According to r2SCAN + spin-orbit coupling, KLiMnI4 (I-4) has a magnetic anisotropy energy density of 0.45 MJ/m³ and a magnetic anisotropy ΔE of 0.77 meV per magnetic atom.
According to r2SCAN + spin-orbit coupling, Co2RuZnC (P4/mmm) has a magnetic anisotropy energy density of -1.72 MJ/m³ and a magnetic anisotropy ΔE of -0.30 meV per magnetic atom.